* rhombohedral VK4Br6 in R-3c, #167: r2SCAN+U+rVV10 net moment 0.00 μB/formula unit
* orthorhombic BeY2B3 in Pmm2, #25: r2SCAN meta-GGA net moment 0.39 μB/formula unit
* hexagonal BeSc2B2C in P-6m2, #187: r2SCAN meta-GGA net moment 0.00 μB/formula unit
* K2SrCu(NO2)6 in Fmmm: r2SCAN+U net moment 0.00 μB/formula unit
* tetragonal CoFe4Zr5 in P4/mmm, #123: DFT (PBEsol) (remark: other calculations of this phase find no net moment) net moment 0.84 μB/formula unit
* monoclinic Pb2VBr6 in C2/m, #12: r2SCAN+rVV10 (remark: another spin order may be lower) net moment 3.00 μB/formula unit
* trigonal Sn3Ge5 in P-3, #147: r2SCAN meta-GGA net moment 0.00 μB/formula unit
* orthorhombic MnIn3V2O9 in Ama2, #40: PBE+U net moment 0.00 μB/formula unit